Simulation summary

When LaIrPO in P4/nmm is calculated with r2SCAN, the volume of the conventional unit cell is 139.6 Å³ and the number of atoms in the cell is 8.

We ran PBEsol on LiZn2GaCd in I-4m2 and found that its volume of the conventional unit cell (Z = 2) is 190.4 Å³ and its volume per atom is 19.04 Å³.

We ran r²SCAN+rVV10 on orthorhombic RaSe5Sn2 in Pbam and found that its volume of the conventional unit cell is 966.7 Å³ and its number of formula units Z is 4.

We ran PBEsol on trigonal MoN2Zr in P-3m1 and found that its volume of the conventional unit cell (4 atoms) is 43.61 Å³.